First-principles data

Ni₄Mn in I4/m, tetragonal by r2SCAN meta-GGA => absolute ratio of negative- to positive-Grüneisen mode contributions to thermal expansion at 300 K, calculated with r²SCAN 0.00 %, mean linear thermal expansion coefficient at 300 K within the full quasi-harmonic approximation (r2SCAN) 12.3 ppm/K